Computed values

formula	symmetry	method	result
SnRh₂Sr	P6₃/mmc, hexagonal	DFT (r2SCAN)	electronic density of states N(E_F) with SO coupling 0.35 per eV per atom
IrNi₄Ti₅	P4/mmm, tetragonal	DFT (r2SCAN)	electronic density of states N(E_F) with SO coupling 0.78 per eV per atom; cohesive energy with SOC 5.25 eV/atom
Fr₆I₂Br₃	C2/m, monoclinic	r2SCAN+rVV10	electronic density of states N(E_F) with SO coupling 0.14 per eV per atom
NiTi₅Sb₃	P6₃/mcm, hexagonal	DFT (r2SCAN)	electronic density of states N(E_F) with SO coupling 0.64 per eV per atom
Sc₄Sb₂AsP	P2/m, monoclinic	DFT (r2SCAN)	electronic density of states N(E_F) with SO coupling 0.16 per eV per atom
Ir₃VLa₂Ge₄	P4̄m2, tetragonal	DFT (r2SCAN)	electronic density of states N(E_F) with SO coupling 0.59 per eV per atom
Ga₂ZnAuRh₄	P4/mmm, tetragonal	DFT (r2SCAN)	electronic density of states N(E_F) with SO coupling 0.80 per eV per atom
Ta₂TiSe₂S₄	P3m1, trigonal	r2SCAN+rVV10	electronic density of states N(E_F) with SO coupling 0.35 per eV per atom
Np₂AsON	P3m1, trigonal	DFT (r2SCAN)	electronic density of states N(E_F) with SO coupling 0.21 per eV per atom
Nb6WPd	I4/mmm	DFT (r2SCAN)	electronic density of states N(E_F) with SO coupling 0.71 per eV per atom
Pa2H2Te3	Immm	DFT (r2SCAN)	electronic density of states N(E_F) with SO coupling 0.24 per eV per atom
AlNbTa₆	Pm3̄, cubic	DFT (r2SCAN)	electronic density of states N(E_F) with SO coupling 0.73 per eV per atom; cohesive energy with SOC 6.96 eV/atom
Al₂Au₁₃	P1̄, triclinic	DFT (r2SCAN)	electronic density of states N(E_F) with SO coupling 0.30 per eV per atom
GaPt₂Ca₈	C2/m, monoclinic	DFT (r2SCAN)	electronic density of states N(E_F) with SO coupling 0.61 per eV per atom
Pt₃BaP	P4/nmm, tetragonal	DFT (r2SCAN)	electronic density of states N(E_F) with SO coupling 0.49 per eV per atom
Pt₆RhTi	P4/mmm, tetragonal	DFT (r2SCAN)	electronic density of states N(E_F) with SO coupling 1.20 per eV per atom; cohesive energy with SOC 5.55 eV/atom
Pt₃OsTh₂Si₄	P4̄m2, tetragonal	DFT (r2SCAN)	electronic density of states N(E_F) with SO coupling 0.32 per eV per atom
PtNiSr₂O₆	C2/m, monoclinic	r2SCAN+U	electronic density of states N(E_F) with SO coupling 0.37 per eV per atom
IrRuHf₂	P4/mmm, tetragonal	DFT (r2SCAN)	electronic density of states N(E_F) with SO coupling 0.54 per eV per atom; cohesive energy with SOC 7.04 eV/atom
LaPdAuAl2	P4/nmm	DFT (r2SCAN)	electronic density of states N(E_F) with SO coupling 0.55 per eV per atom
Am₂Br₅	P2₁/m, monoclinic	r2SCAN+rVV10	electronic density of states N(E_F) with SO coupling 1.46 per eV per atom
CaAu4Ga2Sn	R-3m	DFT (r2SCAN)	electronic density of states N(E_F) with SO coupling 0.29 per eV per atom
Pt₆WMg	P4/mmm, tetragonal	DFT (r2SCAN)	electronic density of states N(E_F) with SO coupling 0.51 per eV per atom; cohesive energy with SOC 5.48 eV/atom
Sc4Rh2Ir	R-3m	DFT (r2SCAN)	electronic density of states N(E_F) with SO coupling 0.58 per eV per atom; cohesive energy with SOC 5.60 eV/atom
Pt₆FeV	P4/mmm, tetragonal	DFT (r2SCAN)	electronic density of states N(E_F) with SO coupling 0.72 per eV per atom; cohesive energy with SOC 5.42 eV/atom
Ra3Mn2S6	I4/mmm	r2SCAN+rVV10	electronic density of states N(E_F) with SO coupling 0.34 per eV per atom
Mn₃HfP₂	C2/m, monoclinic	DFT (r2SCAN)	electronic density of states N(E_F) with SO coupling 0.42 per eV per atom; cohesive energy with SOC 4.47 eV/atom
Pt₄Mn	I4/m, tetragonal	DFT (r2SCAN)	electronic density of states N(E_F) with SO coupling 0.99 per eV per atom; cohesive energy with SOC 5.10 eV/atom
TaTi₂B₆	P6/mmm, hexagonal	DFT (r2SCAN)	electronic density of states N(E_F) with SO coupling 0.22 per eV per atom; cohesive energy with SOC 7.00 eV/atom
InIr₂Y₅	I4/mcm, tetragonal	DFT (r2SCAN)	electronic density of states N(E_F) with SO coupling 0.85 per eV per atom
PtNi₂Si	Fmmm, orthorhombic	DFT (r2SCAN)	electronic density of states N(E_F) with SO coupling 0.30 per eV per atom; cohesive energy with SOC 5.18 eV/atom
Zn₃Cr₄Ta₂N₃	C2/c, monoclinic	DFT (r2SCAN)	electronic density of states N(E_F) with SO coupling 0.38 per eV per atom; cohesive energy with SOC 4.45 eV/atom